Simulation summary

[DFT-r2SCAN] Ag₂Cu (space group I4/mmm): energy above hull = 62 meV/atom, cohesive energy = 3.15 eV/atom, states at Fermi level = 0.27 per eV per atom, unenhanced Sommerfeld coefficient = 1.92 mJ/(mol K²), density = 10.08 g/cm³